DFT results

* Lu4 Nb3 O16 V1 in C2: r2SCAN unit cell volume (48 atoms) 565.9 Å³